Computed values

PdAsS (P2_13, #198) | PET-OMAD-S (machine-learned potential) | lowest optical phonon at the zone centre (negative if imaginary): 89.61 cm⁻¹ | mean linear thermal expansion coefficient at 300 K: 8.788 10⁻⁶/K | mean Grüneisen parameter at 300 K: 1.316 | heat capacity at constant pressure at 300 K: 69.84 J/(mol K) | entropy at 298.15 K: 90.81 J/(mol K)
Li2WO4 (P2_1/c, #14) | a learned potential, harmonic, on a structure that the potential relaxed and DFT didn't | ratio of the lowest phonon gap's upper edge to its lower (1 if there is no gap) by a learned potential: 1.1 | zero-point energy by a learned potential: 75.5 meV per atom | vibrational entropy at 298 K by a learned potential: 119.7 J/(mol K) [measured: Li2WO4 (hexagonal, R-3): standard entropy 113 J/(mol K) (298 K)]
hexagonal close-packed Ru, at 1.5 GPa | PET-OMAD-S (machine-learned potential) | lowest optical phonon at the zone centre (negative if imaginary): 208.6 cm⁻¹ | mean linear thermal expansion coefficient at 300 K: 5.704 10⁻⁶/K | thermal expansion coefficient across the c axis at 300 K: 3.954 10⁻⁶/K | thermal expansion coefficient along the c axis at 300 K: 9.204 10⁻⁶/K | mean Grüneisen parameter at 300 K: 1.975 | heat capacity at constant pressure at 300 K: 23.14 J/(mol K) [measured: Ru (P63/mmc) at ambient pressure: linear thermal expansion coefficient 8.7 10⁻⁶/K (along c, 300 K), heat capacity 24.1 J/(mol K) (293 K); Ru (hcp, P63/mmc) at ambient pressure: linear thermal expansion coefficient 6.4 10⁻⁶/K, linear thermal expansion coefficient 6.7 10⁻⁶/K (in the basal plane, 300 K)]
RuIr (P4/mmm, #123) | PET-OMAD-S (machine-learned potential) | lowest optical phonon at the zone centre (negative if imaginary): 163.4 cm⁻¹ | mean linear thermal expansion coefficient at 300 K: 6.508 10⁻⁶/K | thermal expansion coefficient across the c axis at 300 K: 6.360 10⁻⁶/K | thermal expansion coefficient along the c axis at 300 K: 6.804 10⁻⁶/K | mean Grüneisen parameter at 300 K: 2.352 | heat capacity at constant pressure at 300 K: 47.84 J/(mol K)
MgBe2N2 (P-3m1) | PBEsol, harmonic | ratio of the lowest phonon gap's upper edge to its lower (1 if there is no gap) by PBEsol: 1 | zero-point energy by PBEsol: 102.8 meV per atom | vibrational entropy at 298 K by PBEsol: 43.5 J/(mol K) | harmonic heat capacity at 298 K by PBEsol: 72.0 J/(mol K)
Li4Ti11B6O12 (P321, #150) | r2SCAN, harmonic | ratio of the lowest phonon gap's upper edge to its lower (1 if there is no gap) by r2SCAN: 1 | zero-point energy by r2SCAN: 81.2 meV per atom | vibrational entropy at 298 K by r2SCAN: 432 J/(mol K)
SiAs2 (P-42m, #111) | PET-MAD, harmonic (on a structure that the potential relaxed and DFT didn't) | ratio of the lowest phonon gap's upper edge to its lower (1 if there is no gap) by a learned potential: 1.29 | zero-point energy by a learned potential: 37.9 meV per atom | vibrational entropy at 298 K by a learned potential: 94.5 J/(mol K) | harmonic heat capacity at 298 K by a learned potential: 67.8 J/(mol K)
rock-salt CsF (Fm-3m, #225) | PET-OMAD-S (machine-learned potential) | mean linear thermal expansion coefficient at 300 K: 36.70 10⁻⁶/K | mean Grüneisen parameter at 300 K: 1.812 | heat capacity at constant pressure at 300 K: 51.56 J/(mol K) | entropy at 298.15 K: 94.00 J/(mol K) [measured: linear thermal expansion coefficient 31.7 10⁻⁶/K (B1, 303 to 348 K), Grüneisen parameter 1.49 (NaCl structure, 298 K, thermal expansion data), heat capacity 52 J/(mol K) (B1, 298.15 K), standard entropy 92.8 J/(mol K) (298 K)]